First-principles data

Task: estimate the r2SCAN+rVV10 result for Tl$_2$InTaSe$_4$ (I$\bar{4}$2m, tetragonal).
Answer: total magnetic moment per formula unit 0.00 μB

Task: estimate the HSE06 result for monoclinic copper germanium sulfide.
Answer: total magnetic moment per formula unit 0.00 μB

Task: estimate the r2SCAN+rVV10 result for rubidium tetrabromozincate (Rb$_2$ZnBr$_4$) (P2$_1$/m, monoclinic).
Answer: total magnetic moment per formula unit 0.00 μB

Task: estimate the r2SCAN result for YAlN$_2$ (Pmc2$_1$, orthorhombic).
Answer: total magnetic moment per formula unit 0.00 μB

Task: estimate the r2SCAN result for Pd$_2$CuHg (I4/mmm, tetragonal).
Answer: total magnetic moment per formula unit 0.00 μB

Task: estimate the r2SCAN result for Cs$_2$Li$_2$TiO$_4$ (P$\bar{1}$, triclinic).
Answer: total magnetic moment per formula unit 0.00 μB

Q: What does r2SCAN give for Sm$_2$Ta$_2$O$_7$Cl$_2$ (C2/m, monoclinic) (remark: 4f moments left out)?
A: The total magnetic moment per formula unit is 0.00 μB.

Q: What does r2SCAN+rVV10 give for TlHo$_2$(AsO$_4$)$_3$ (Fddd, orthorhombic) (remark: 4f moments left out)?
A: The total magnetic moment per formula unit is 0.00 μB.

Task: estimate the r2SCAN result for Sc$_2$Ir$_6$B (Fm$\bar{3}$m, cubic).
Answer: total magnetic moment per formula unit 0.00 μB

Q: What does r2SCAN+rVV10 give for InGaSe$_2$ (P6$_3$mc, hexagonal)?
A: The total magnetic moment per formula unit is 0.00 μB.

Task: estimate the HSE06 result for La$_3$NS$_3$ (Pnma, orthorhombic).
Answer: total magnetic moment per formula unit 0.00 μB

Q: What does r2SCAN give for Hf3Nb5S4 (C2/m)?
A: The total magnetic moment per formula unit is 0.00 μB.